First-principles data

According to r2SCAN + spin-orbit coupling, mobile holes (h⁺) in lonsdaleite germanium (remark: The undoped crystal's own electrons and holes change the coefficient by 10 μV/K or more up to 10¹⁹ per cm³ at 300 K, up to 10¹⁹ at 600 K and up to 10²⁰ at 900 K, and the second set's often at heavier doping and lower temperature too. Those values, of which some even have their sign reversed, hang on the gap, and on giving electrons and holes the same relaxation time. r2SCAN can close a real gap. HSE06 gives these bands a gap of 0.29 eV) has a maximum S²σ/τ at 300 K for abs(S) ≥ 100 μV/K of 2.6 ×10¹⁰ W/(m K² s), a maximum S²σ/τ at 600 K for abs(S) ≥ 100 μV/K of 10 ×10¹⁰ W/(m K² s) and a maximum S²σ/τ at 900 K for abs(S) ≥ 100 μV/K of 22 ×10¹⁰ W/(m K² s). According to r²SCAN, CsBaZnF6 [Imma] has a cell volume per atom of 18.8 Å³ per atom. At the r²SCAN level, GdCo4B4 [P42/nmc] shows a magnitude of the Co quadrupole coupling constant of 24.4 MHz, a highest-frequency Co NQR line of 5.20 MHz, a principal component of the electric field gradient at the boron site of -0.48 ×10²¹ V/m², an EFG asymmetry parameter η at the B site of 0.36, a magnitude of the B quadrupole coupling constant of 0.468 MHz and a highest-frequency B NQR line of 0.239 MHz. At the r2SCAN+rVV10 with HSE06 band edges level, Pnma SrSnO3(010) on Fm-3m MgO(100) shows a VBO (SrSnO3 − MgO) of -0.18 eV and a CBO (SrSnO3 − MgO) of -3.30 eV. At the r2SCAN+rVV10 with HSE06 band edges level, a F_O center in triclinic C10H6N2O4 [P-1, #2] (2i site at (0.29, 0.43, 0.92), in equilibrium with the host's decomposition products) (remark: further charges may be stable) shows an energy of formation for net charge 0 with the electron chemical potential at the VBM of 1.01 eV and an energy of formation for net charge -1 with the electron chemical potential at the VBM of 3.59 eV. According to r2SCAN+rVV10, tetragonal H10K4Mg3 [I4/mmm, #139] has a formation enthalpy of -0.38 eV atom⁻¹. At the r2SCAN+rVV10 level, monoclinic Li3Se6TlU2 [C2/m, #12] shows a cell volume per atom of 25.2 Å³ per atom. At the HSE06 level, Tl3PbBr5 [P212121] shows a computed E_g of 3.69 eV. At the PET-MAD-S 1.6 (machine-learned potential) level, the (0001) hexagonal CsMo3S3 surface [P63/m, #176] (11.0 Å thick) shows a surface energy σ of 0.93 J m⁻². According to r²SCAN, the (010) surface of CdZn3Te4 [Cm] (10.9 Å film) has a surface IP of 5.45 eV. At the optB88-vdW level, a (100)-oriented slab of NbNi2Pt6 (film thickness ~11 Å, plane indexed on the ordered lattice) shows a D(E) averaged from about 0.2 eV below to about 0.2 eV above E_F of 0.903 states/eV per atom. At the r2SCAN + spin-orbit coupling level, electrons in BaAlSiH [P3m1] (remark: The undoped crystal's own electrons and holes change the coefficient by 10 μV/K or more up to 10¹⁸ per cm³ at 900 K, and the second set's often at heavier doping and lower temperature too. Those values hang on the gap, and on giving electrons and holes the same relaxation time. r2SCAN usually makes a gap too narrow. HSE06 gives these bands a gap of 1.18 eV) shows a S (900 K, doping 1e+18 cm⁻³) of -531 μV K⁻¹, a S (900 K, doping 1e+19 cm⁻³) of -474 μV K⁻¹, a S (900 K, doping 1e+20 cm⁻³) of -280 μV K⁻¹ and a S (900 K, doping 1e+21 cm⁻³) of -106 μV K⁻¹. At the HSE06 level, Cs4Ni2Te5S [C2] shows a computed E_g of 1.22 eV. According to PBEsol, rhombohedral Rh4S3Sb4Se [R3, #146] (biaxial ε_∥ = +3%, (0001) plane) (remark: doubtful) has an electron effective mass of 1.93 m_e. According to r²SCAN, scandium monoselenide/AlGaN2(000-1) has an interfacial energy γ of -0.30 J m⁻². At the r²SCAN level, hexagonal AlN2Sc3 [P63/mmc, #194] shows a mean Bader charge on scandium atoms of 1.68 e, a mean Bader charge on aluminum atoms of -1.15 e and a mean Bader charge on nitrogen atoms of -1.94 e. At the PET-MAD-S 1.6 (machine-learned potential) level, orthorhombic CS3Sc4 [Cmmm, #65] shows a min. optical phonon freq. at Γ (imag. as negative) of 167.6 cm⁻¹. At the r²SCAN level, Ba2VN3 [Cmce] shows a ΔE_hull of 0.0 meV atom⁻¹, a cohesive energy E_c of 5.15 eV atom⁻¹ and a mass density of 5.51 g/cm^3. According to r2SCAN + spin-orbit coupling, Cs2YbCl4 [I4/mmm] (remark: The undoped crystal's own electrons and holes change the coefficient by 10 μV/K or more up to 10¹⁹ per cm³ at 300 K, up to 10²¹ at 600 K and up to 10²¹ at 900 K, and the second set's often at heavier doping and lower temperature too. Those values, of which some even have their sign reversed, hang on the gap, and on giving electrons and holes the same relaxation time. r2SCAN usually makes a gap too narrow; The holes are so heavy that they may hop rather than move in bands, which the calculation assumes) has an intrinsic conductivity per unit relaxation time (σ/τ) at T = 300 K of 0.023 ×10¹⁸ per Ω m s, an intrinsic conductivity per unit relaxation time (σ/τ) at T = 600 K of 1.1 ×10¹⁸ per Ω m s and an intrinsic conductivity per unit relaxation time (σ/τ) at T = 900 K of 4.1 ×10¹⁸ per Ω m s. At the r2SCAN+U level, InCrF4 [C2/c] shows a ΔE_hull of 0.0 meV atom⁻¹ and a mass density of 4.70 g/cm^3. According to r²SCAN, rhombohedral LiO6RuSr3 [R-3c, #167] has a compression modulus of 106 GPa. According to r²SCAN, hexagonal MoNi2P4W [P-6m2, #187] has a 5d-projected local density of states at the Fermi level per eV per tungsten atom of 0.30, a 4d-projected local density of states at the Fermi level per eV per molybdenum atom of 0.37, a 3d-projected local density of states at the Fermi level per eV per nickel atom of 0.30 and a 3p-projected local density of states at the Fermi level per eV per phosphorus atom of 0.12. According to r2SCAN + spin-orbit coupling, holes in Y3Pd2Si3 [Cmcm] (remark: The undoped crystal's own electrons and holes change the coefficient by 10 μV/K or more up to 10²¹ per cm³ at 300 K, up to 10²¹ at 600 K and up to 10²¹ at 900 K, and the second set's often at heavier doping and lower temperature too. Those values hang on the overlap, and on giving electrons and holes the same relaxation time. HSE06 gives these bands no gap) has a S (300 K, doping 1e+18 cm⁻³) of 4 μV K⁻¹, a S (300 K, doping 1e+19 cm⁻³) of 4 μV K⁻¹ and a S (300 K, doping 1e+20 cm⁻³) of 4 μV K⁻¹. According to DD-RSH-CAM, a v_As center in monoclinic AsCd2P3Si2 [C2, #5] has a (0/1−) defect level above the top of the valence band of 0.76 eV and a (0/1−) defect level below the bottom of the conduction band of 1.17 eV.